First-principles data

We ran HSE06 hybrid DFT on CsTiTeSe (Cc) and found that its volume of the unit cell (Z = 4) is 644.5 Å³. When RbVF6 (P42/mcm) is calculated with PBE+U, the volume of the unit cell is 294.2 Å³ and the number of formula units Z is 2. We ran r2SCAN+rVV10 on MnSnO4 (P2/c) and found that its volume of the unit cell is 124.2 Å³, its number of formula units Z is 2 and its volume per atom is 10.35 Å³.